KrF₂ (101) [I4/mmm]/ZnSe (110) [F4̄3m] stack
functional: r²SCAN+rVV10 with HSE06 band edges
valence band offset ΔEv (positive if lower in ZnSe): -2.22 eV
conduction band offset ΔEc (positive if lower in ZnSe): 0.08 eV

FeRuIrAl [F4̄3m]
functional: r²SCAN+SOC
iron orbital moment m_orb for S ∥ a: 0.072 μB
ruthenium orbital moment m_orb for S ∥ a: 0.014 μB
iridium orbital moment m_orb for S ∥ a: 0.015 μB

RhSi (110) [P2₁3]/Ca₂SnO₄ (101) [Pbam], coincidence cell 2
functional: r²SCAN+rVV10
shortest nearest-neighbour distance across the interface: 1.63 angstrom
interfacial dipole: 1.88 eV

Sc₂ReSi₂ [P4/mbm]
functional: Eliashberg theory (on r²SCAN's linear response, with PBEsol's spin-orbit correction)
Sommerfeld coefficient γ (r2SCAN, SOC-corrected where applicable): 6.51 mJ/(mol K²)
superconducting transition temperature from anisotropic Eliashberg theory in r2SCAN, including any correction for spin-orbit coupling: 0.5 K
electron-phonon coupling parameter λel-ph: 0.41
superconducting Tc within the isotropic approximation to Eliashberg theory: 0.4 K
intrinsic London penetration depth from r²SCAN, with any correction for spin-orbit coupling: 74 nm
ξ0 (clean limit, r2SCAN + any SOC correction): 1006 nm

BeP₂ [C2/c]
functional: r²SCAN+SOC
remark: The undoped crystal's own electrons and holes change the coefficient by 10 μV/K or more up to 10¹⁸ per cm³ at 900 K, and the second set's often at heavier doping and lower temperature too. Those values hang on the gap, and on giving electrons and holes the same relaxation time. r2SCAN usually makes a gap too narrow. HSE06 gives these bands a gap of 1.53 eV
intrinsic S at T = 600 K (DOS scattering model): 344 uV/K
intrinsic S at T = 900 K (DOS scattering model): 211 uV/K

Y2SbAs [P63/mmc]
functional: r²SCAN+rVV10
elastic constant C11: 122 GPa
elastic constant C12: 42.9 GPa
elastic constant C13: 50.0 GPa
elastic constant C33: 138 GPa
elastic constant C44: 63.8 GPa

La₂NiC₂ [I4/mmm]
functional: HSE12
minimum optical phonon frequency ω_min at the Γ point (imaginary modes negative): 80.49 cm-1

film of GdSi on InP (100)
functional: DFT-r2SCAN
interfacial energy σ: -0.32 J m-2

CsBC₂O₆ [I4̄2d]
functional: DFT-r2SCAN
formation enthalpy: -1.85 eV per atom

amorphous Al₃₀.₉Mg₁₁.₄O₅₇.₇
functional: r²SCAN+rVV10
remark: a learned potential made the glass
optical relative permittivity ε_opt: 2.75
static permittivity εs: 8.12

ZnAlNO [Pca21]
functional: SevenNet-l3i5 (machine-learned potential)
minimum optical phonon frequency ω_min at the Γ point (imaginary modes negative): 117.1 cm-1

Ag₃Ga₂AlSe₆ [I4̄], neutral gallium vacancy, site 2d at 0 0.5 0.75, Ga-rich
functional: DFT-r2SCAN
E_f (unrelaxed): 4.36 eV
net moment change: 1 μB

C₁₆H₁₄Cl₂CuN₄S₂ [P2₁/c]
functional: r²SCAN+rVV10
Pugh's ratio B/G: 3.17
compressional wave velocity: 3.51 km/s
shear sound velocity: 1.65 km/s
average acoustic velocity: 1.86 km/s
characteristic Debye temperature Θ: 249 K
minimum lattice thermal conductivity: 0.76 W/m·K

Rh₄Cu₂B₃ [Amm2]
functional: DFT-r2SCAN
modulus of rigidity: 93.0 GPa
Young's modulus E: 247 GPa
Poisson's ratio (μ): 0.33
crystallographic density Dx: 9.61 g cm⁻³
bulk modulus: 235 GPa
universal anisotropy index A^U: 0.24

ZnBe₂S₃ [Fdd2]
functional: DFT-r2SCAN
maximum thickness-shear electromechanical coupling coefficient k²: 0.2 %
largest effective transverse piezoelectric coefficient of a clamped film: 0.09 C m⁻²
maximum piezoelectric energy-harvesting figure of merit (FOM): 0.1 GPa

Mg₃InGaO₆ [R3m]
functional: DFT-r2SCAN
ordinary refractive index: 1.842
refractive index nc (E ∥ c): 1.789